1. rhombohedral GaFe₁₂Si₃ (112̄0) surface [R3̄m]: r²SCAN surface energy per unit area 2.03 J/m^2